Computed values

SnS [P2_12_12_1], temp. 300 K by r²SCAN+rVV10 → a-axis lattice thermal conductivity of a single 100 nm grain 1.1 W/(m K), intragrain lattice thermal conductivity along b for a grain size of 100 nm 0.94 W/(m K), intragrain lattice thermal conductivity along c for a grain size of 100 nm 0.95 W/(m K)
InAsS4 [I-4], point defect Sn_In by r²SCAN+rVV10 with HSE06 band edges (remark: further charges may be stable) → ZPL position for hole capture by a center of charge -1 1.90 eV, reorganization energy for hole capture by the q = -1 defect 0.77 eV, mean phonon energy ħω for hole capture at q = -1 18 meV, S (Huang–Rhys, lower bound) for h⁺ capture at q = -1 42.5, ΔEb (classical, nonradiative hole capture, q = -1) 0.41 eV, luminescence band maximum for radiative capture of a hole by the defect with charge -1 1.12 eV
MnCs2I2Cl2 [C2/m] by r²SCAN+U+rVV10 → electron DOS effective mass 2.5 mₑ, effective density of states at the conduction band edge at 300 K 9.8e+19 cm^-3, energy separation to the next conduction band of the same spin 0.23 eV, mh 2.9 mₑ, hole DOS effective mass 3.1 mₑ, Nv at 300 K 1.4e+20 cm^-3
Pd2AgAu2 [Cmmm] by r2SCAN → atomic volume 16.4 A^3/atom
Zn3Co3As4O16 [P2_1/c] by r²SCAN+U → net magnetization 0.00 μB/atom
Sc5Mg2Pt2In [P4/mbm] by r2SCAN → number of 5p electrons per indium atom in filled states 2.9, indium 5p band centre (filled states only, Fermi level at zero) -1.98 eV
HfPd2Ge2 [I4/mmm] by PET-OMat-S (machine-learned potential) → lowest q = 0 optical phonon frequency ν_opt (minus sign if imaginary) 60.43 cm^-1
bixbyite Y2O3, Ca_Y-Si_Y complex by PBE0 (remark: the host may rearrange around Ca_Y–Si_Y(+2)) → pair binding energy for Ca_Y⁰ + Si_Y⁺² ⇌ (Ca_Y-Si_Y)⁺² (energy released on pairing) 0.92 eV
CdCsAsBr6 [P312] by r²SCAN+rVV10 → electron effective mass 2.20 mₑ
a-Si0.81Ca0.19O1.455N0.237 by r²SCAN+rVV10 (remark: a learned potential made the glass; this method failed its lab check; its conductivities tend to be low) → κAF at 600 K 1.05 W/(m K)
Co8NbY3 [R3m] by r2SCAN → number of 4d electrons per yttrium atom in filled states 2.4, yttrium 4d band centre (filled states only, Fermi level at zero) -2.54 eV, number of 4d electrons per niobium atom in filled states 4.3, niobium 4d band centre (filled states only, Fermi level at zero) -2.48 eV, number of 3d electrons per cobalt atom in filled states 7.8, cobalt 3d band centre (filled states only, Fermi level at zero) -2.29 eV
AgPt5P [P4/mmm] by PBEsol + SOC → superconducting gap Δ 0.10 meV, London penetration depth λL 54 nm, coherence length 500 nm, electronic specific heat coefficient γ including electron-phonon enhancement 20 mJ/(K² mol of formula units), DOS at EF summed over both spin channels 0.83 per eV per atom, plasma frequency 4.4 eV
Cu2CdSiTe3S [Cm] by r2SCAN → formation enthalpy -0.30 eV atom⁻¹
B2NAs [P3m1] by GFN1-xTB (tight binding) (remark: doubtful: it relaxed to a cell whose proportions differ from the given one's by over 8%) → electronic DOS in a window of about ±0.4 eV centered on the Fermi energy 0.216 states/eV per atom
AlGa2Te3 [C2/m] by r²SCAN+D4 → net magnetization 0.00 μB/atom
CaPdSi [P21/c] by r2SCAN → elastic stiffness C11 120 GPa, elastic stiffness C12 23.0 GPa, elastic stiffness C13 53.6 GPa, elastic stiffness C22 97.5 GPa, elastic stiffness C23 65.5 GPa, elastic stiffness C33 122 GPa
a-(HfO2)0.698(ZrO2)0.26(Al2O3)0.042 by r²SCAN+rVV10 (remark: a learned potential made the glass) → mean Born effective charge (BEC) on aluminum atoms 3.02 e, mean Born effective charge (BEC) on hafnium atoms 5.00 e, mean Born effective charge (BEC) on oxygen atoms -2.48 e, mean Born effective charge (BEC) on zirconium atoms 5.05 e
C6H2Cl4 [P2_1/c] by r²SCAN+rVV10 → formation enthalpy -0.11 eV atom⁻¹
Sn4NiPd2 [R-3m], +4.5% axial strain along [1-100] at fixed cross-section by r2SCAN → electronic DOS in a window of about ±0.2 eV centered on the Fermi energy 0.376 states/eV per atom, ΔE vs. the undeformed cell 17.38 meV/atom, tension-positive uniaxial stress 5.825 GPa
CsK2CdH5 [I4/mcm] by r2SCAN → E(VB) − E(VB−1) 0.73 eV
RuFeNb2Sb2 [Pm] by r²SCAN shifted to the HSE06 gap → n(0) 4.35, high-frequency dielectric constant 18.9, refractive index n (λ = 589 nm) 6.28, optical birefringence (λ → ∞) 0.021, birefringence at 589 nm 0.088, direct absorption onset at α = 1 μm⁻¹ 1.92 eV
BaRhZn4 [Pmma] by r2SCAN → ρλ product along the least favorable axis 26.2 ×10⁻¹⁶ Ω m²
WTaAs2 (20-23) [P-6m2] by r2SCAN → specific surface energy 1.67 J m⁻²
Hg3AsS4Cl [P6_3mc] by r²SCAN + SOC → intrinsic Seebeck coefficient along the a axis at 900 K -968 μV K⁻¹